DFT results

r²SCAN run on monoclinic potassium silver selenide K2Ag4Se3 [C2/m, no. 12] finished: C44 = 12.3 GPa, C55 = 12.4 GPa, C66 = 9.7 GPa, C15 = -0.7 GPa, C25 = 1.1 GPa, C35 = -0.8 GPa
r²SCAN run on Y4IrAg3 [R-3m] finished: C11 = 125 GPa, C12 = 66.1 GPa, C13 = 59.4 GPa, C33 = 140 GPa, C44 = 28.7 GPa, C14 = 0.3 GPa
r²SCAN run on cubic Ho-Ru-Ga compound HoRuGa3 [Pm-3m, no. 221] finished: C11 = 185 GPa, C12 = 94.0 GPa, C44 = 85.8 GPa
r²SCAN+rVV10 run on monoclinic C10H8CdN2O2S2 [P21/c, no. 14] finished: C46 = -0.2 GPa